Crystal & Space group & Case & Method & Result \\
\hline
nickeline (AsNi) & - & - & DFT (PBEsol) & basal-plane ρλ 8.168 10⁻¹⁶ Ω m²; c-axis resistivity–mean free path product 7.546 10⁻¹⁶ Ω m² \\
D022 Al₃Ti & - & at 6 GPa & DFT (PBEsol) & basal-plane ρλ 13.75 10⁻¹⁶ Ω m²; c-axis resistivity–mean free path product 14.56 10⁻¹⁶ Ω m² \\
alpha-Zr & - & at 4 GPa & DFT (r2SCAN) & basal-plane ρλ 16.45 10⁻¹⁶ Ω m²; c-axis resistivity–mean free path product 10.93 10⁻¹⁶ Ω m² \\
bcc Li & - & +1.6% equibiaxial strain in (001), other strain components zero & DFT (r2SCAN) & basal-plane ρλ 9.868 10⁻¹⁶ Ω m²; c-axis resistivity–mean free path product 9.857 10⁻¹⁶ Ω m²; strain energy 0.787 meV per atom; average in-plane stress (σxx + σyy)/2 (tensile > 0) 0.380 GPa \\
Pt & Fm3̄m & +2.4% equibiaxial strain in (001), other strain components zero & DFT-LDA & basal-plane ρλ 3.569 10⁻¹⁶ Ω m²; c-axis resistivity–mean free path product 3.474 10⁻¹⁶ Ω m²; strain energy 32.09 meV per atom; average in-plane stress (σxx + σyy)/2 (tensile > 0) 13.50 GPa \\
alpha-B₂Mo & - & at 8 GPa & DFT (PBEsol) & basal-plane ρλ 5.452 10⁻¹⁶ Ω m²; c-axis resistivity–mean free path product 4.419 10⁻¹⁶ Ω m² \\
AlB2-type B₂Mg & - & under uniaxial strain of +0.8% in the [0001] direction & DFT (PBEsol) & basal-plane ρλ 8.293 10⁻¹⁶ Ω m²; c-axis resistivity–mean free path product 10.85 10⁻¹⁶ Ω m²; strain energy 0.588 meV per atom; uniaxial stress (tension positive) 2.062 GPa \\
L12 Ag₃Mg & - & (001)-plane biaxial strain: -2.4% & DFT (r2SCAN) & basal-plane ρλ 8.772 10⁻¹⁶ Ω m²; c-axis resistivity–mean free path product 8.208 10⁻¹⁶ Ω m²; average in-plane stress (σxx + σyy)/2 (tensile > 0) -1.679 GPa \\
δ-H₂Ti & Fm3̄m & (001)-plane biaxial strain: -1.5% & DFT (r2SCAN) & basal-plane ρλ 13.82 10⁻¹⁶ Ω m²; c-axis resistivity–mean free path product 13.94 10⁻¹⁶ Ω m²; average in-plane stress (σxx + σyy)/2 (tensile > 0) 1.228 GPa \\
tetra-auricupride (AuCu) & - & +1.5% equibiaxial strain in (001), other strain components zero & DFT (r2SCAN) & basal-plane ρλ 7.467 10⁻¹⁶ Ω m²; c-axis resistivity–mean free path product 8.961 10⁻¹⁶ Ω m² \\
tetragonal H₂Zr & - & - & DFT (r2SCAN) & basal-plane ρλ 19.92 10⁻¹⁶ Ω m²; c-axis resistivity–mean free path product 18.51 10⁻¹⁶ Ω m² \\
Ca2N & R-3m & - & DFT (r2SCAN) & basal-plane ρλ 22.40 10⁻¹⁶ Ω m²; c-axis resistivity–mean free path product 330.1 10⁻¹⁶ Ω m² \\
rock-salt ScS & Fm-3m & +1% biaxial strain in the (111) plane & RPBE & basal-plane ρλ 9.077 10⁻¹⁶ Ω m²; c-axis resistivity–mean free path product 9.132 10⁻¹⁶ Ω m²; strain energy 1.428 meV per atom; average in-plane stress (σxx + σyy)/2 (tensile > 0) 1.305 GPa \\
AgAl3 & P-3m1 & - & DFT (PBEsol) & basal-plane ρλ 7.617 10⁻¹⁶ Ω m²; c-axis resistivity–mean free path product 7.063 10⁻¹⁶ Ω m² \\
WC-type MoP & - & at 4 GPa & DFT (PBE) & basal-plane ρλ 12.63 10⁻¹⁶ Ω m²; c-axis resistivity–mean free path product 8.980 10⁻¹⁶ Ω m² \\
rock-salt TiC & Fm-3m & -1.5% uniaxial strain along [111] & DFT (PBE) & basal-plane ρλ 25.11 10⁻¹⁶ Ω m²; c-axis resistivity–mean free path product 20.60 10⁻¹⁶ Ω m²; strain energy 2.935 meV per atom; uniaxial stress (tension positive) -6.021 GPa \\
C₂NbSi & P4̄m2 & - & DFT-LDA & basal-plane ρλ 8.908 10⁻¹⁶ Ω m²; c-axis resistivity–mean free path product 13.63 10⁻¹⁶ Ω m² \\
Al₂NP & R3̄m & - & DFT (PBEsol) & basal-plane ρλ 11.23 10⁻¹⁶ Ω m²; c-axis resistivity–mean free path product 19.50 10⁻¹⁶ Ω m² \\
alpha-Mg & - & +3% equibiaxial strain in (0001), other strain components zero & DFT (PBE) & basal-plane ρλ 9.898 10⁻¹⁶ Ω m²; c-axis resistivity–mean free path product 9.375 10⁻¹⁶ Ω m²; average in-plane stress (σxx + σyy)/2 (tensile > 0) 2.325 GPa \\
γ-CuTi & - & at 1.5 GPa & DFT (PBEsol) & basal-plane ρλ 9.371 10⁻¹⁶ Ω m²; c-axis resistivity–mean free path product 13.65 10⁻¹⁶ Ω m² \\
α-Ti & P6₃/mmc & - & optB88-vdW & basal-plane ρλ 12.52 10⁻¹⁶ Ω m²; c-axis resistivity–mean free path product 9.991 10⁻¹⁶ Ω m² \\
fluorite-type H₂Lu & - & (001)-plane biaxial strain: +1.5% & DFT (PBEsol) & basal-plane ρλ 13.71 10⁻¹⁶ Ω m²; c-axis resistivity–mean free path product 14.26 10⁻¹⁶ Ω m²; strain energy 2.350 meV per atom; average in-plane stress (σxx + σyy)/2 (tensile > 0) 2.361 GPa \\
AlMoN₂ & P3m1 & - & DFT (r2SCAN) & basal-plane ρλ 12.05 10⁻¹⁶ Ω m²; c-axis resistivity–mean free path product 8.974 10⁻¹⁶ Ω m² \\
Pt₂Si & I4/mmm & at 4 GPa & DFT (r2SCAN) & basal-plane ρλ 17.32 10⁻¹⁶ Ω m²; c-axis resistivity–mean free path product 6.202 10⁻¹⁶ Ω m² \\
TaMo & P4/nmm & - & DFT (PBEsol) & basal-plane ρλ 6.780 10⁻¹⁶ Ω m²; c-axis resistivity–mean free path product 7.838 10⁻¹⁶ Ω m² \\
hcp Zn & P63/mmc & - & DFT (PBEsol) & basal-plane ρλ 11.48 10⁻¹⁶ Ω m²; c-axis resistivity–mean free path product 6.934 10⁻¹⁶ Ω m² \\
AuCu3-type Pt₃Y & - & (001)-plane biaxial strain: -1% & DFT (r2SCAN) & basal-plane ρλ 10.80 10⁻¹⁶ Ω m²; c-axis resistivity–mean free path product 10.88 10⁻¹⁶ Ω m²; strain energy 2.924 meV per atom; average in-plane stress (σxx + σyy)/2 (tensile > 0) -2.768 GPa \\
CuNb & I4₁/amd & - & DFT (PBEsol) & basal-plane ρλ 11.26 10⁻¹⁶ Ω m²; c-axis resistivity–mean free path product 5.122 10⁻¹⁶ Ω m² \\
Lu & P6₃/mmc & +2% strain along the [0001] axis, no transverse cell relaxation & DFT (PBEsol) & basal-plane ρλ 13.46 10⁻¹⁶ Ω m²; c-axis resistivity–mean free path product 5.932 10⁻¹⁶ Ω m²; strain energy 3.712 meV per atom; uniaxial stress (tension positive) 1.930 GPa \\
CsCl-type AlRu & - & (111)-plane biaxial strain: -2.25% & DFT (r2SCAN) & basal-plane ρλ 5.431 10⁻¹⁶ Ω m²; c-axis resistivity–mean free path product 5.606 10⁻¹⁶ Ω m²; strain energy 19.54 meV per atom; average in-plane stress (σxx + σyy)/2 (tensile > 0) -10.75 GPa \\
B1 LaS & - & (001)-plane biaxial strain: +2% & DFT (PBEsol) & basal-plane ρλ 11.75 10⁻¹⁶ Ω m²; c-axis resistivity–mean free path product 10.62 10⁻¹⁶ Ω m²; strain energy 13.69 meV per atom; average in-plane stress (σxx + σyy)/2 (tensile > 0) 4.206 GPa \\
NbW₂ & I4/mmm & - & DFT-LDA & basal-plane ρλ 8.498 10⁻¹⁶ Ω m²; c-axis resistivity–mean free path product 10.08 10⁻¹⁶ Ω m² \\